orthorhombic Ir5Zr in Cmmm | r2SCAN | Re(ε) at 633 nm: -5.5 | Im(ε) at 633 nm: 37
tetragonal AgBi2La in P4/nmm | r2SCAN+rVV10 | Re(ε) at 633 nm: 9.6 | Im(ε) at 633 nm: 20
orthorhombic Ir6Mg5Ta in Immm | r2SCAN | Re(ε) at 633 nm: -0.36 | Im(ε) at 633 nm: 19
monoclinic AlPt3Si5 in C2/c | r2SCAN | Re(ε) at 633 nm: -0.95 | Im(ε) at 633 nm: 9.3
orthorhombic Ba2MgZn3 in Cmcm | r2SCAN | Re(ε) at 633 nm: -2.9 | Im(ε) at 633 nm: 19
CuAg3Zn12 in P4/mmm | r2SCAN | Re(ε) at 633 nm: -25 | Im(ε) at 633 nm: 21
Ca3AgSn12 in P4/mmm | r2SCAN | Re(ε) at 633 nm: -32 | Im(ε) at 633 nm: 19
Sc8C3NS4 in R-3m | r2SCAN | Re(ε) at 633 nm: 13 | Im(ε) at 633 nm: 5.6
ScTiN2 in R-3m | r2SCAN | Re(ε) at 633 nm: -0.24 | Im(ε) at 633 nm: 2.6
hexagonal CuLaPt in P-6m2 | r2SCAN | Re(ε) at 633 nm: 6.5 | Im(ε) at 633 nm: 17
orthorhombic CuSSb in Pnma | r2SCAN | Re(ε) at 633 nm: 15 | Im(ε) at 633 nm: 11
TiVGaC in P-3m1 | r2SCAN | Re(ε) at 633 nm: 6.7 | Im(ε) at 633 nm: 23
tetragonal Au3Ba2Ge4In in P-4m2 | r2SCAN | Re(ε) at 633 nm: 1.2 | Im(ε) at 633 nm: 19
tetragonal Ba5O4 in I4/m | r2SCAN+rVV10 | Re(ε) at 633 nm: 2.1 | Im(ε) at 633 nm: 0.84
tetragonal Ca2Ni4Sn3Zn in P-4m2 | r2SCAN | Re(ε) at 633 nm: -6.0 | Im(ε) at 633 nm: 11
tetragonal Mg3NbRh4 in I4/mmm | r2SCAN | Re(ε) at 633 nm: -0.30 | Im(ε) at 633 nm: 22
hexagonal BGeMo2 in P6_3/mmc | r2SCAN | Re(ε) at 633 nm: -0.36 | Im(ε) at 633 nm: 23
monoclinic Ag2BaBi2 in P2_1/m | r2SCAN+rVV10 | Re(ε) at 633 nm: 6.3 | Im(ε) at 633 nm: 15
orthorhombic CSc3Zn in Imma | r2SCAN | Re(ε) at 633 nm: 8.5 | Im(ε) at 633 nm: 13
monoclinic Mg2N6Nb3Ta in C2/m | r2SCAN | Re(ε) at 633 nm: -1.0 | Im(ε) at 633 nm: 18
orthorhombic Ag4Au8In in Pmm2 | r2SCAN | Re(ε) at 633 nm: -16 | Im(ε) at 633 nm: 5.5
Mg2HfZr3N6 in C2/m | r2SCAN | Re(ε) at 633 nm: 0.45 | Im(ε) at 633 nm: 1.2
Pd2AuIn in Pmma | r2SCAN | Re(ε) at 633 nm: -4.5 | Im(ε) at 633 nm: 16
PtAl4B in I41/amd | r2SCAN | Re(ε) at 633 nm: 8.7 | Im(ε) at 633 nm: 10